First-principles data

1. cubic Y2O3 (space group #206), complex of a zirconium-for-yttrium substitution and a zirconium-for-yttrium substitution (ZrY–ZrY): r2SCAN meta-GGA metastable transition level ε(2+/1+) measured from the VBM 4.09 eV, metastable transition level ε(1+/0) measured from the VBM 4.04 eV
2. wurtzite MgTe (space group #186), (0001) plane strained biaxially by -0.75%: HSE06 hybrid DFT (remark: without LO-TO splitting) highest Γ-point phonon frequency 268 cm-1
3. Sr2TeBr2 (space group R-3m), sheet, 1 layer: r2SCAN+D3(BJ) calculated E_g 3.34 eV
4. Ni2Ge (space group #189): r2SCAN meta-GGA room-temperature resistivity 16.9 μΩ·cm
5. CuNi4Sc (space group #216): DFT-LDA lowest optical-branch frequency at the BZ center (negative for an imaginary mode) 107.9 cm-1
6. Cu4SrP2 (space group #166): r2SCAN meta-GGA calculated E_g 0.00 eV
7. VB2(10-11) [P6/mmm]/WS2(0001) [P63/mmc] interface: r2SCAN+rVV10 (remark: this method failed a lab check: work of separation) ideal work of separation (W_sep) 0.544 J m⁻²
8. Ca2MnGaS5 (space group Cmc21), at 300 K: r2SCAN meta-GGA median phonon group velocity (heat-carrying modes, κ_max direction) 1.9 km s⁻¹, median τ of heat-carrying phonons along the κ_max direction 3.8 ps